First-principles data

* Fm-3m NaCl(100)/I4/mmm Sr3Ti2O7(001) junction, coincidence cell 2: r²SCAN+rVV10 work of interfacial separation 0.311 J/m^2, minimum interfacial distance 2.35 Å, interface dipole barrier 0.238 eV
* R-3c Zr3O(0001)/Cmcm LaRh(010) junction: r²SCAN+rVV10 work of interfacial separation 2.63 J/m^2, minimum interfacial distance 2.60 Å, contact potential difference 1.57 eV
* C2/m Nb2Se(001)/R-3c Al2O3(01-12) junction: r²SCAN+rVV10 (remark: this method failed a lab check: work of separation) work of interfacial separation 0.961 J/m^2
* P3m1 CuScS2(11-20)/Immm CsS(101) junction: r²SCAN+rVV10 work of interfacial separation 0.553 J/m^2, minimum interfacial distance 2.65 Å, interface dipole barrier 3.02 eV
* R-3 ZnPtF6(01-12)/Pnnm FeAs2(010) junction: r²SCAN+rVV10 work of interfacial separation 0.70 J/m^2, minimum interfacial distance 2.13 Å, interface dipole barrier 1.75 eV
* Pm-3m SrTiO3(100) on Fm-3m NaCl(100), fit 2: r²SCAN+rVV10 work of interfacial separation 0.389 J/m^2, minimum interfacial distance 2.54 Å, interface dipole barrier 0.302 eV
* R32 Ga7Te10(01-12) on Cmc21 BaMgF4(010): r²SCAN+rVV10 work of interfacial separation 0.245 J/m^2, minimum interfacial distance 2.00 Å, interface dipole barrier 0.824 eV
* P212121 GeF2(011)/Pm-3m RbHgF3(100) junction: r²SCAN+rVV10 work of interfacial separation 1.13 J/m^2, minimum interfacial distance 1.75 Å, interface dipole barrier 0.57 eV
* Pnma NiGe(001)/R-3m Bi3Se4(0001) junction: r²SCAN+rVV10 work of interfacial separation 1.25 J/m^2, minimum interfacial distance 2.35 Å, contact potential difference -0.36 eV
* R-3m Bi2Te2S(0001)/Cmcm NaAlF4(010) junction: r²SCAN+rVV10 work of interfacial separation 0.21 J/m^2, minimum interfacial distance 3.28 Å, interface dipole barrier 0.15 eV
* Fm-3m PrN(100) on Fm-3m MgS(100): r²SCAN+rVV10 work of interfacial separation 1.34 J/m^2, minimum interfacial distance 2.52 Å, interface dipole barrier -1.82 eV
* P42/mnm CoGa3(001) on P63/mmc YCuO2(11-22): r²SCAN+rVV10 (remark: this method failed a lab check: work of separation) work of interfacial separation 1.92 J/m^2
* P63/mmc V2AlC(0001) on Pnma Ir3Si4(100): r²SCAN+rVV10 work of interfacial separation 4.49 J/m^2, minimum interfacial distance 2.25 Å, contact potential difference 0.05 eV
* Fm-3m Au(100)/F-43m ScPtSb(100) junction: r²SCAN+rVV10 (remark: this method failed a lab check: work of separation) work of interfacial separation 2.16 J/m^2
* Fm-3m NaCl(100)/R-3m KHoS2(10-14) junction: r²SCAN+rVV10 work of interfacial separation 0.252 J/m^2, minimum interfacial distance 2.99 Å, interface dipole barrier -0.455 eV
* Fm-3m Rh(100) on Fm-3m MgO(100): r²SCAN+rVV10 (remark: this method failed a lab check: work of separation) work of interfacial separation 1.08 J/m^2
* P63mc AlN(10-10) on Cmc21 Al4CO4(110): r²SCAN+rVV10 work of interfacial separation 1.70 J/m^2, minimum interfacial distance 1.85 Å, interface dipole barrier -0.573 eV
* Pnma Mg2SiO4(100)/I41/amd ZrSiO4(110) junction: r²SCAN+rVV10 work of interfacial separation 0.706 J/m^2, minimum interfacial distance 1.97 Å, interface dipole barrier -0.137 eV
* I-43d Sc4C3(110)/Fd-3m Ge(110) junction: r²SCAN+rVV10 work of interfacial separation 2.67 J/m^2, minimum interfacial distance 1.97 Å, interface dipole barrier -2.34 eV
* Fm-3m TiN(100)/P-3m1 PdTe2(0001) junction: r²SCAN+rVV10 work of interfacial separation 1.02 J/m^2, minimum interfacial distance 2.96 Å, contact potential difference -2.12 eV
* P-3m1 CaI2(0001) on P3121 Se(10-10): r²SCAN+rVV10 work of interfacial separation 0.176 J/m^2, minimum interfacial distance 3.63 Å, interface dipole barrier -0.0907 eV
* Pm-3m SrHg(100) on Fm-3m TiN(100), fit 2: r²SCAN+rVV10 work of interfacial separation 0.981 J/m^2, minimum interfacial distance 2.64 Å, contact potential difference 0.961 eV
* P63/mmc Os(0001) on P63/mmc Pr(0001): r²SCAN+rVV10 work of interfacial separation 3.72 J/m^2, minimum interfacial distance 2.78 Å, contact potential difference 2.08 eV
* P4/nmm BaHCl(001) on F-43m ZnTe(110), fit 2: r²SCAN+rVV10 work of interfacial separation 0.169 J/m^2, minimum interfacial distance 3.21 Å, interface dipole barrier -0.0538 eV